Calculated properties

| formula | space group | method | remark | net moment per formula unit [μB] |
|---|---|---|---|---|
| titanium vanadium selenide TiVSe3 | R-3, no. 148 | r2SCAN meta-GGA | - | 0.00 |
| CoMgLiNaF6 | R3, no. 146 | r²SCAN+rVV10 | another spin order may be lower | 3.0 |
| Sn2CaSr5Se4S4 | Cm, no. 8 | r²SCAN+rVV10 | - | 0.00 |
| iridium zinc antimonide IrZn2Sb | Pmn21, no. 31 | r²SCAN+rVV10 | - | 0.00 |
| vanadium molybdenum fluoride V3Mo2F12 | P-31m, no. 162 | r²SCAN+U | the magnetic order is undecided | 3.00 |
| MgKBO3 | P213, no. 198 | r²SCANh | - | 0.00 |
| cesium magnesium vanadium chloride Cs2MgVCl6 | P-3m1, no. 164 | r²SCAN+U | - | 0.00 |
| lithium lutetium ruthenium oxide LiLu2RuO6 | C2/m, no. 12 | AK13 | another spin order may be lower | 3.0 |
| WScMnLiO6 | R3, no. 146 | HSE06 hybrid DFT | - | 0.00 |
| intermetallic SrPtSn | Pnma, no. 62 | r²SCAN+rVV10 | - | 0.00 |
| Cu2Ge2Se3 | I213, no. 199 | r²SCAN+rVV10 | - | 0.00 |
| Cs6Fe4O9 | R-3 | r²SCAN+rVV10 | - | 0.00 |
| potassium dysprosium telluride KDyTe2 | R-3m, no. 166 | r²SCAN+rVV10 | 4f moments left out | 0.00 |
| intermetallic Co2FePb | Fm-3m, no. 225 | v2-sregTM | - | 5.97 |
| vanadium cobalt boride V3Co20B6 | Fm-3m, no. 225 | r2SCAN meta-GGA | - | 21.51 |
| intermetallic VNi8 | I4/mmm, no. 139 | MVS | doubtful | 2.99 |